We ran DFT (LDA) on Ba2Nb2O7 (C2/m) (+3% uniaxial strain along [010]) and found that its computed band gap is 4.1 eV.